{"formula": "La2PtPd2", "sg": "No. 71", "xc": "MACE-MPA-0 (machine-learned potential)", "softest optical mode frequency at q = 0 (negative if unstable) [cm^-1]": 48.46}